DFT results

r2SCAN+rVV10 run on bcc Nb finished: D(E) averaged from about 0.4 eV below to about 0.4 eV above E_F = 1.360 states/eV per atom
r2SCAN+rVV10 run on ordered WCr₂Ge₀.₅Si₀.₅ (space group P4/mmm) finished: D(E) averaged from about 0.4 eV below to about 0.4 eV above E_F = 0.526 states/eV per atom, spin polarisation near the Fermi level = -37.41 %, maximum spin magnetic moment on a single atom = 1.348 Bohr magnetons